Simulation summary

HfTiAuCu [P4mm, No. 99] was studied in MACE-MPA-0 (machine-learned potential), where its cell volume equals 67.56 Å³, its number of formula units Z equals 1 and its volume per atom equals 16.89 Å³.
Within DFT (LDA), α-tungsten silicide is found to have a conventional cell volume of 79.02 Å³ and a number of atoms in the cell of 6.
Within optB88-vdW, CdZnSnO4 [Imma] is found to have a cell volume V of 372.1 Å³ and a number of formula units Z of 4.
CaLi2SiTe4 [I-42m] was studied in PET-OMat-S (machine-learned potential), where its unit cell volume equals 468.2 Å³ and its number of atoms in the cell equals 16.
suredaite (PbSnS3) was studied in r2SCAN+rVV10, where its unit cell volume (20 atoms) equals 470.6 Å³.
Pt2NiSi6 [P-3m1, No. 164] was studied in PET-OMat-S (machine-learned potential), where its unit cell volume (9 atoms) equals 139.4 Å³.
Within MACE-MPA-0 (machine-learned potential), Mg6S5Te [P3m1, No. 156] is found to have a volume of the conventional unit cell of 299.3 Å³, a number of atoms in the cell of 12 and a volume per atom of 24.94 Å³.
Within r2SCAN+U, NiAl3V4O16 [P-1, No. 2] is found to have a volume of the conventional unit cell of 260.6 Å³, a number of atoms in the cell of 24 and a volume per atom of 10.86 Å³.
CuAu-ordered GaAlAs2 [P-4m2] was studied in mBEEF, where its volume of the conventional unit cell (4 atoms) equals 90.92 Å³.
Within DFT-PBE, Ti3Pd4NiSi8 [Pm, No. 6] is found to have a unit-cell volume (16 atoms) of 234.5 Å³ and a volume per atom of 14.66 Å³.
Within r2SCAN+rVV10, NaBaCu2Sb2 [P-3m1] is found to have a unit-cell volume of 154.4 Å³, a number of atoms in the cell of 6 and a volume per atom of 25.74 Å³.
Within r2SCAN+U+rVV10, Co3Te2O10 [C2/m, No. 12] is found to have a cell volume (30 atoms) of 297.0 Å³.
Cs2MgC2O6 [R-3m, No. 166] was studied in DFT-r2SCAN (remark: doubtful: it relaxed to a cell whose proportions differ from the given one's by over 8%), where its unit-cell volume (hexagonal axes, Z = 3) equals 516.4 Å³.
Within r2SCAN+U, MgCoFe4O8 [F-43m, No. 216] is found to have a volume of the unit cell (56 atoms) of 605.9 Å³ and a volume per atom of 10.82 Å³.
Within DFT-PBEsol, Ni3Sn [Pmmn, No. 59] is found to have a unit-cell volume of 99.36 Å³ and a number of atoms in the cell of 8.
Within DFT-HSE06, RbPH [P1] is found to have a cell volume (6 atoms) of 175.5 Å³.
Within DFT-HSE06, Zn3Se2Te [I-4m2, No. 119] is found to have a conventional cell volume of 299.9 Å³ and a number of atoms in the cell of 12.
Mg3HgSe2Te2 [P3m1, No. 156] was studied in HSE12, where its volume of the unit cell equals 242.6 Å³ and its number of formula units Z equals 1.
B2S [P-3m1, No. 164] was studied in DFT-r2SCAN, where its cell volume equals 60.72 Å³ and its number of atoms in the cell equals 6.
La2Sc2HfZrPt4 [C222, No. 21] was studied in DFT-HSE06, where its unit cell volume equals 460.3 Å³, its number of atoms in the cell equals 20 and its volume per atom equals 23.02 Å³.
Rb4Nb4SbO6(B2O5)3(BO3) [P1] was studied in DFT-r2SCAN, where its unit-cell volume (40 atoms) equals 568.4 Å³.
Within r2SCAN+rVV10, KHg2NbMo2Te3Se3 [Cm] is found to have a unit cell volume (Z = 2) of 603.4 Å³.
Within DFT-r2SCAN, full-Heusler Rh2MnSn is found to have a unit cell volume of 245.4 Å³ and a number of atoms in the cell of 16.
Na2BaNpBr8 [P2/m, No. 10] was studied in r2SCAN+rVV10, where its cell volume (12 atoms) equals 419.4 Å³.